Calculated properties

NbRhSb (#186); r²SCAN; magnetic moment 0.00 μB/formula unit
TiSbTe₄ (#13); r2SCAN+rVV10; net magnetic moment 0.00 μB per formula unit
PbCaRu2O6 (I-42m); r²SCAN (remark: another spin order may be lower); magnetic moment per formula unit 4.01 μB
CsSn₄O₈ (#87); r²SCAN; magnetic moment 0.00 μB per formula unit
Hf₂FeN (#166); DFT-LDA (remark: another spin order may be lower); total magnetic moment 0.89 μB/formula unit
MnFe₂ (#69); r²SCAN (remark: another spin order may be lower); magnetic moment 5.45 μB/formula unit
CaLa₂IrO₆ (#7); r²SCAN (remark: the magnetic order is undecided); magnetic moment per formula unit 1.0 μB
matlockite-type CaHCl; rev-vdW-DF2; net moment 0.00 μB/formula unit